Calculated properties

NiVN2Br2 (P-6m2) by rev-vdW-DF2 => volume of the unit cell 98.06 Å³, number of atoms in the cell 6, volume per atom 16.34 Å³
Y3Ag3Au2 (P-62m, no. 189) by DFT-r2SCAN => volume of the unit cell 181.0 Å³, number of formula units Z 1